Simulation summary

* MgNpS3 (P21/m): r²SCAN energy above hull 63 meV/atom, cohesive energy 4.73 eV/atom, density 5.66 g/cm³, formation energy with spin-orbit coupling -1.734 eV/atom
* monoclinic Rb2Li2CeS4 (C2/m): r2SCAN+rVV10 energy above hull 0.0 meV/atom, cohesive energy 4.13 eV/atom, density 3.42 g/cm³
* monoclinic Ba2ZnGeO (P2_1/m): r2SCAN+rVV10 energy above hull 92 meV/atom, cohesive energy 4.01 eV/atom, density 5.52 g/cm³
* monoclinic KGdCuO3 (C2/m): r2SCAN+U energy above hull 0.0 meV/atom, density 5.92 g/cm³
* Rb4CaPu3O12 (Im-3m): r²SCAN energy above hull 0.0 meV/atom, cohesive energy 5.09 eV/atom, density 6.83 g/cm³, formation energy with spin-orbit coupling -2.713 eV/atom
* monoclinic CoFe3(PO4)4 (Pm): r2SCAN+U energy above hull 20 meV/atom, density 3.68 g/cm³
* triclinic C38H38O2 (P-1): r2SCAN+rVV10 energy above hull 149 meV/atom, cohesive energy 5.04 eV/atom, density 1.30 g/cm³
* BaCo2F6 (P-31m): r2SCAN+U energy above hull 34 meV/atom, density 4.33 g/cm³